## ATS-structured GeO2 at a temperature of 305 K and a pressure of 8 bar, 10% CF4/N2 mixture, pressure swing down to 0.02 bar
VASP (rev-vdW-DF2) results
gravimetric working capacity: 0.399 mmol/g
fraction released: 84.8 %